orthorhombic ZnHg2Te3 (space group Imm2, #44) was studied in Stillinger-Weber (force field), where its lowest optical phonon frequency at Γ (imaginary shown as negative) equals 46.68 cm^-1.
Within DFT (r2SCAN), monoclinic InNaLi2I4 (space group P2/m, #10) is found to have a lowest optical phonon frequency at Γ (imaginary shown as negative) of 33.14 cm^-1, a mean clamped-ion dielectric constant of 4.311 and a polarization-averaged long-wavelength refractive index of 2.076.